Computed values

Task: estimate the r2SCAN meta-GGA result for ScPd2AuZn2 (P-3m1).
Answer: electron occupation of the 3d subshell per scandium atom 1.9, DOS-weighted average of E − E_F over occupied Sc 3d states -2.92 eV, electron occupation of the 4d subshell per palladium atom 9.4, DOS-weighted average of E − E_F over occupied Pd 4d states -3.34 eV, electron occupation of the 5d subshell per gold atom 9.7 and DOS-weighted average of E − E_F over occupied Au 5d states -5.25 eV

Task: estimate the PBEsol+DMFT at 600 K with a fixed double counting result for Cr6Ga2GeCN2 (Cmcm).
Answer: magnetic-ion character at the poorer band edge in DMFT, set to 0 if gapless or if a wide band determines the gap 0.00 %

Q: What does PET-OMat-S (machine-learned potential) give for MgPd4Ag4 (I4/mmm)?
A: The bulk modulus is 113 GPa.

Q: What does r2SCAN meta-GGA give for Al5AsSb4 (R3m) ((0001) biaxial strain, ε = -0.8%)?
A: The strain energy is 1.479 meV atom⁻¹ and the half-trace of the in-plane stress tensor (compression negative) is -1.063 GPa.

Q: What does r2SCAN+U shifted to the HSE06 gap give for Li2MnIrO6 (C2)?
A: The index of refraction at 589 nm almost perpendicular to the ab-plane is 2.89, the index of refraction along b at a wavelength of 589 nm is 2.87 and the real part of the refractive index at 589 nm with the electric field 3° off the a axis is 3.10.

Task: estimate the M08-HX result for Sr2AuO2Br (R-3m).
Answer: calculated band gap E_g 6.21 eV

Task: estimate the r2SCAN meta-GGA result for Ca2RuO4 (I4/mmm).
Answer: volume magnetization μ_0M 0.26 T and spin polarisation at the Fermi level -100 %

Q: What does r2SCAN meta-GGA give for the crystalline VN/a-HfO2 interface, with 7 interfacial O atoms per nm² (remark: a learned potential made the glass; this method failed its lab check)?
A: The effective metal work function is 4.143 eV.

Task: estimate the r2SCAN meta-GGA result for La2Ga2Al (P4/mbm).
Answer: interband contribution to ε_2 at 0.5 eV 35, interband contribution to ε_2 at 0.75 eV 38, interband contribution to ε_2 at 1 eV 40, interband contribution to ε_2 at 1.25 eV 35, interband contribution to ε_2 at 1.5 eV 31 and interband contribution to ε_2 at 2 eV 27

Q: What does r2SCAN+U shifted to the HSE06 gap give for Sr2MnPdO6 (R-3)?
A: The n_∞ is 3.66, the high-frequency dielectric constant is 13.4, the RI at 589 nm is 3.13, the birefringence in the long-wavelength limit is 0.076, the Δn at 589 nm is 0.103 and the energy at which direct absorption first reaches 1 per micrometre is 1.08 eV.

Q: What does r2SCAN+rVV10 give for CaSnSb (P4/nmm)?
A: The reflectivity (450 nm) is 39 %, the reflectivity (550 nm) is 46 %, the reflectivity (633 nm) is 47 % and the reflectivity (650 nm) is 48 %.

Task: estimate the r2SCAN+rVV10 result for Ba2IrZnN (P4/mmm).
Answer: principal component of the electric field gradient at the barium site -22.2 ×10²¹ V/m², η of the EFG at Ba 0.04, size of the Ba NMR quadrupolar coupling C_Q 127 MHz, highest pure quadrupole resonance frequency of barium 63.4 MHz, principal component of the electric field gradient at the zinc site -4.30 ×10²¹ V/m² and η of the EFG at Zn 0.00